CoMnO4 in I4_1md | r2SCAN | cell volume (24 atoms) 212.2 Å³
CuGaS2 in P4/mmm | PBEsol | cell volume 61.67 Å³ | number of atoms in the cell 4